DFT results

Calculations on vacancy-ordered double perovskite Cl6Cs2Sn with optB86b-vdW yield a magnetization M of 0.00 μB per atom.